crystal & symmetry & functional & bulk elastic modulus [GPa] \\
\hline
Sn2La4O & I4/mmm & r2SCAN & 62 \\